LC-ωPBE gives MnGa2S2Se2 in P1 a total magnetic moment per atom of 0.71 Bohr magnetons per atom.
DFT (r2SCAN) gives Ra$_{2}$LuIrO$_{6}$ in Fm$\bar{3}$m a total magnetic moment per atom of 0.20 Bohr magnetons per atom.
r²SCAN+rVV10 gives magnesium nitride (Mg$_{3}$N$_{2}$) in Pmma a total magnetic moment per atom of 0.00 Bohr magnetons per atom.
DFT (PBEsol) gives AgGaSiO4 in R3c a total magnetic moment per atom of 0.00 Bohr magnetons per atom.